- lanthanum disulphide in Pnma: r2SCAN elastic modulus c44 33.9 GPa, elastic modulus c55 48.1 GPa, elastic modulus c66 35.1 GPa
- Ba2TiS4 in P21/m, fluorine on the sulfur site (FS), Wyck. 4f, x/a = -0.01, y/b = 0.01, z/c = 0.72: r²SCAN+rVV10 with HSE06 band edges (remark: further charges may be stable) PL band width W(300 K) for hole capture by the 0 state 0.46 eV
- pyrite-type copper ditelluride(110) slab, terminated by half a layer of Te, with CuTe, Te and CuTe beneath: r2SCAN mean tensile surface stress (τ11 + τ22)/2 0.8 N/m
- MgCr2O4 in Cmcm: r²SCAN+U distance to the convex hull 97 meV atom⁻¹, density 4.87 g cm⁻³ [lab value: MgCr2O4 (magnesiochromite, Fd-3m): density 4.414 g/cm³]
- C13H14O3 in P-1: r²SCAN+rVV10 modulus of elasticity in shear 5.5 GPa, E-modulus 14.4 GPa, Poisson ratio (ν) 0.30, density 1.38 g cm⁻³, modulus of hydrostatic compression 11.8 GPa, universal elastic anisotropy index 0.73
- TiPd2Cu(110) slab in I4/mmm: r2SCAN specific surface energy 2.16 J/m2
- NiBO3 in Cmcm: r2SCAN max. atomic moment 1.07 μB, saturation magnetisation μ_0M_s 0.27 T, magnitude of the spin polarization at the Fermi level 99 %, FM stabilisation energy against the most favourable competing order 33 meV per magnetic atom
- Sc5Ni2 in C2/c: r2SCAN ⟨V_Bader⟩(Sc) 15.2 Å3, ⟨V_Bader⟩(Ni) 32.4 Å3